Calculated properties

NaCl-type InP
functional: DFT (r2SCAN)
cell volume V: 166.0 Å³
number of formula units Z: 4

Pm30CdN30S [#148]
functional: DFT (r2SCAN)
volume of the conventional unit cell (hexagonal axes): 3112 Å³
number of formula units Z: 3
volume per atom: 16.73 Å³

Ca2ScIn9 [#139]
functional: DFT (PBEsol)
unit-cell volume: 1143 Å³
number of atoms in the cell: 48

AlSb [#63]
functional: DFT (PBEsol)
conventional cell volume: 183.1 Å³
number of formula units Z: 4
volume per atom: 22.89 Å³

dolomite (CaMg(CO3)2)
functional: BEEF-vdW
cell volume (hexagonal axes): 335.7 Å³
number of formula units Z: 3

TaCu [P-6m2]
functional: EAM (force field)
unit cell volume (2 atoms): 28.62 Å³
volume per atom: 14.31 Å³

Ca2PdGa3 [#69]
functional: DFT (r2SCAN)
unit cell volume: 1019 Å³
number of formula units Z: 8
volume per atom: 21.22 Å³

ZrN [#194]
functional: DFT (r2SCAN)
volume of the unit cell (12 atoms): 144.8 Å³
volume per atom: 12.07 Å³